Calculated properties

tetragonal zircon BiVO4 (I41/amd), V on Bi's site
functional: HSE
transition level above valence band (-1/-2): 3.32 eV
transition level below conduction band (-1/-2): 0.42 eV